Calculations on Nb5WGa2 (P-4m2) with DFT-PBEsol yield a volume of the conventional unit cell (Z = 1) of 131.6 Å³.